{"formula": "Sc6Ca2SrO12", "sg": "No. 147", "xc": "HSE06", "ion-clamped dielectric constant": 3.91, "refr. index": 1.98, "Δn": 0.039, "reflectance in the transparent region below the gap": 0.108, "electronic polarizability volume [Å³ per formula unit]": 29.9}
{"formula": "A-site-ordered perovskite Cr4Mn3LaO12", "xc": "HSE06", "ion-clamped dielectric constant": 5.49, "refr. index": 2.34, "Δn": 0.000, "reflectance in the transparent region below the gap": 0.161, "electronic polarizability volume [Å³ per formula unit]": 29.1}
{"formula": "TaGa3Ba3Si2O14", "sg": "No. 150", "xc": "r²SCAN", "ion-clamped dielectric constant": 3.31, "ε_ionic": 8.59, "refr. index": 1.82, "Δn": 0.044, "reflectance in the transparent region below the gap": 0.084, "electronic polarizability volume [Å³ per formula unit]": 34.1}
{"formula": "SrP2O6", "sg": "No. 14", "observed": "SrP2O6 (amorphous): refractive index = 1.5614 (at 546 nm)", "xc": "r²SCAN", "ion-clamped dielectric constant": 2.45, "ε_ionic": 3.94, "refr. index": 1.57, "Δn": 0.012, "reflectance in the transparent region below the gap": 0.049, "electronic polarizability volume [Å³ per formula unit]": 9.95}
{"formula": "Rb2HgSnTe4", "sg": "I-42m", "xc": "HSEsol", "ion-clamped dielectric constant": 6.97, "lowest optical phonon frequency ω_opt(Γ) [1/cm]": 32, "maximum zone-center phonon frequency with LO-TO splitting [1/cm]": 205}
{"formula": "ScSr2O3Cl", "sg": "No. 129", "xc": "HSE06", "ion-clamped dielectric constant": 3.43, "refr. index": 1.85, "Δn": 0.002, "reflectance in the transparent region below the gap": 0.089, "electronic polarizability volume [Å³ per formula unit]": 12.5}
{"formula": "LiCsSO4", "sg": "No. 62", "xc": "r²SCAN", "remark": "has imaginary modes", "ion-clamped dielectric constant": 2.34, "refr. index": 1.53, "Δn": 0.005, "reflectance in the transparent region below the gap": 0.044, "electronic polarizability volume [Å³ per formula unit]": 8.31, "ωLO,max [1/cm]": 1224}
{"formula": "KSbSe2", "sg": "No. 2", "xc": "HSE06", "ion-clamped dielectric constant": 6.43, "refr. index": 2.54, "Δn": 0.670, "reflectance in the transparent region below the gap": 0.189, "electronic polarizability volume [Å³ per formula unit]": 18.6}
{"formula": "SiC", "sg": "No. 186", "observed": "SiC (phase not stated): electronic permittivity = 6.7 (table mostly at 300 K), refractive index = 2.7, size of the birefringence = 0.043 (single crystal, at 589 nm)", "xc": "HSE06", "ion-clamped dielectric constant": 6.43, "refr. index": 2.54, "Δn": 0.044, "reflectance in the transparent region below the gap": 0.189, "electronic polarizability volume [Å³ per formula unit]": 3.18}
{"formula": "CsK2Fe3P4O14Cl", "sg": "No. 2", "xc": "r²SCAN+U and HSE06", "ion-clamped dielectric constant": 2.63, "ε_ionic": 5.80, "refr. index": 1.62, "Δn": 0.052, "reflectance in the transparent region below the gap": 0.056, "electronic polarizability volume [Å³ per formula unit]": 31.5}
{"formula": "Sc4Ba3O9", "sg": "No. 148", "xc": "r²SCAN", "ion-clamped dielectric constant": 4.33, "ε_ionic": 21.3, "refr. index": 2.08, "Δn": 0.055, "reflectance in the transparent region below the gap": 0.123, "electronic polarizability volume [Å³ per formula unit]": 28.9}
{"formula": "Fe2BaF8", "sg": "No. 5", "xc": "HSE06", "ion-clamped dielectric constant": 2.46, "refr. index": 1.57, "Δn": 0.030, "reflectance in the transparent region below the gap": 0.049, "electronic polarizability volume [Å³ per formula unit]": 12.0}